Calculated properties

r2SCAN+rVV10 run on ordered MgTe0.5Se0.5 (I-42d) finished: sum of the 0 K compliance matrix elements S11 and S12 = 24.7 1/TPa, elastic compliance S13 at 0 K = -17.1 1/TPa, elastic compliance S33 at 0 K = 41.8 1/TPa
r2SCAN meta-GGA run on Nb2B3 (Cmcm) finished: elastic compliance S11 at 0 K = 2.46 1/TPa, elastic compliance S22 at 0 K = 2.04 1/TPa, elastic compliance S33 at 0 K = 1.96 1/TPa, elastic compliance S12 at 0 K = -0.59 1/TPa, elastic compliance S13 at 0 K = -0.56 1/TPa, elastic compliance S23 at 0 K = -0.29 1/TPa
r2SCAN meta-GGA run on LaZnSn (P6_3/mmc) finished: sum of the 0 K compliance matrix elements S11 and S12 = 8.33 1/TPa, elastic compliance S13 at 0 K = -4.43 1/TPa, elastic compliance S33 at 0 K = 17.4 1/TPa